Computed values

## KCa$_3$GaAl$_2$Ge$_3$O$_{14}$ (space group No. 8)
G0W0 from r²SCAN results
calculated G0W0 direct quasiparticle gap: 6.52 eV